Calculated properties

rhombohedral Ag₆TeO₆ in R3̄; HSE06 (remark: doubtful: it relaxed to a cell whose proportions differ from the given one's by over 8%); unit cell volume (hexagonal axes) 584.8 Å³; number of atoms in the cell 39
ThCr2Si2-type LaNi₂As₂; r²SCAN; volume of the unit cell (Z = 2) 172.2 Å³
tetragonal NbTi₃Ge₂ in I4mm; r2SCAN+D3(BJ)-ATM; unit-cell volume 192.8 Å³; number of formula units Z 2
CaPbTi2O6 in P4/mmm; PBEsol; cell volume V (Z = 1) 117.1 Å³
fct CoPt; SevenNet-l3i5 (machine-learned potential); volume of the unit cell 27.15 Å³; number of formula units Z 1
1T-CrTe2 in P-3m1; rev-vdW-DF2; conventional cell volume (3 atoms) 75.59 Å³; volume per atom 25.20 Å³
tetragonal BeHgGeS₄ in I4̄; HISS; unit-cell volume (14 atoms) 290.0 Å³
LiBaAuBiAs in P4/nmm; r²SCAN; unit cell volume 256.5 Å³; number of formula units Z 2
tetragonal Ni₂MnGa in I4/mmm; r²SCAN; unit cell volume 95.92 Å³; number of formula units Z 2
CsMg2Cd2As3 in Pmmm; PET-MAD-S 1.6 (machine-learned potential); unit-cell volume 218.3 Å³; number of atoms in the cell 8
trigonal Pd₂CoNi in P3m1; EAM (force field); volume of the conventional unit cell 52.66 Å³; number of formula units Z 1; volume per atom 13.17 Å³
tetragonal ZnSc₂SnN₄ in I4̄; vdW-DF3-opt1; unit-cell volume 221.5 Å³; number of atoms in the cell 16; volume per atom 13.84 Å³